Calculated properties

[r2SCAN+rVV10] a-(TiO₂)₀.₇₁(Bi₂O₃)₀.₂₉ (remark: a learned potential made the glass): phonon entropy at room temperature = 2.68 k_B per atom, ZPVE = 63.6 meV atom⁻¹
[r2SCAN+rVV10] a-(ZrO₂)₀.₆₂₅(Bi₂O₃)₀.₂₅(TiO₂)₀.₁₂₅ (remark: a learned potential made the glass): phonon entropy at room temperature = 2.71 k_B per atom, ZPVE = 61.2 meV atom⁻¹
[r2SCAN+rVV10] a-(In₂O₃)₀.₃₁₆(Al₂O₃)₀.₂₂₈(Ga₂O₃)₀.₂₁₁(SnO₂)₀.₂₄₆ (remark: a learned potential made the glass): phonon entropy at room temperature = 2.27 k_B per atom, ZPVE = 72.0 meV atom⁻¹
[r2SCAN+rVV10] a-Ge₂₄Sb₁₃Te₆₃ (remark: a learned potential made the glass): phonon entropy at room temperature = 5.82 k_B per atom, ZPVE = 18.8 meV atom⁻¹
[r2SCAN+rVV10] amorphous La41Ti32Hf27 oxide (remark: a learned potential made the glass): phonon entropy at room temperature = 2.61 k_B per atom, ZPVE = 63.5 meV atom⁻¹
[r2SCAN+rVV10] amorphous N52Si48 at 2.982 g/cm³ (remark: a learned potential made the glass): phonon entropy at room temperature = 1.29 k_B per atom, ZPVE = 105 meV atom⁻¹
[r2SCAN+rVV10] a-Si₃₁C₃₅H₃₄ (at.%, mass density 1.958 g cm⁻³) (remark: a learned potential made the glass): phonon entropy at room temperature = 1.050 k_B per atom, ZPVE = 159 meV atom⁻¹
[r2SCAN+rVV10] a-Ge₂₃As₉Se₆₈ (remark: a learned potential made the glass): phonon entropy at room temperature = 4.87 k_B per atom, ZPVE = 28.1 meV atom⁻¹